First-principles data

Calculations on rhombohedral ScIn2AlO6 (#146) with DFT (r2SCAN) yield a largest shear thickness coupling k2 of 2.2 %, a largest clamped film e31f of 0.29 C/m² and a largest harvesting figure of 0.63 GPa.
With r²SCAN+rVV10 and r²SCAN, we obtain for monoclinic Cu2InGaTe2Se2 (#5) a largest shear thickness coupling k2 of 0.0 %, a largest clamped film e31f of 0.04 C/m² and a largest harvesting figure of 0 GPa.
Calculations on Dy3FeGaS7 (P63) with r²SCAN and HSE06 yield a largest shear thickness coupling k2 of 3.6 %, a largest clamped film e31f of 0.50 C/m² and a largest harvesting figure of 1.8 GPa.
Calculations on tetragonal Si2BP (#122) with DFT (r2SCAN) yield a largest shear thickness coupling k2 of 0.3 %, a largest clamped film e31f of 0.22 C/m² and a largest harvesting figure of 0.5 GPa.
Calculations on orthorhombic Ag2SiTe3 (#36) with r²SCAN+rVV10 and r²SCAN yield a largest shear thickness coupling k2 of 0.2 %, a largest clamped film e31f of 0.09 C/m² and a largest harvesting figure of 0.1 GPa.
With DFT (r2SCAN), we obtain for orthorhombic zinc metagermanate (#38) a largest shear thickness coupling k2 of 1.1 %, a largest clamped film e31f of 0.26 C/m² and a largest harvesting figure of 1.2 GPa.
With r²SCAN+rVV10 and r²SCAN, we obtain for AgCd2InS4 (Cm) a largest shear thickness coupling k2 of 7.5 %, a largest clamped film e31f of 0.55 C/m² and a largest harvesting figure of 3.2 GPa.
With r²SCAN+rVV10 and r²SCAN, we obtain for monoclinic Bi(HSeO3)(SeO3) (#9) a largest shear thickness coupling k2 of 1.5 %, a largest clamped film e31f of 0.60 C/m² and a largest harvesting figure of 3.5 GPa.